DFT results

Compound; Symmetry; System; Functional; Result
orthorhombic RbKS; Pnma; Rb-site Ba; HSE06; "transition level above valence band (+1/0) 3.33 eV; transition level below conduction band (+1/0) 0.07 eV"
Bi2In4S9; P-3c1; S vacancy, site 12g at 0.03 0.38 0.92; r2SCAN with HSE06 band edges; "transition level above valence band (+2/0) 1.27 eV; transition level below conduction band (+2/0) 0.68 eV; transition level above valence band (0/-2) 1.58 eV; transition level below conduction band (0/-2) 0.37 eV"
Ba3TiS5; I4/mcm; F on S's site, site 4c at 0 0 0; HSE06; "transition level above valence band (+1/0) 2.11 eV; transition level below conduction band (+1/0) 0.10 eV"
tetragonal Sr3GeO5; P4/ncc; Sr-site Eu, at (0.06, 0.94, 0.25), Wyckoff 8f; r2SCAN with HSE06 band edges; "transition level above valence band (+1/0) 2.66 eV; transition level below conduction band (+1/0) 1.96 eV"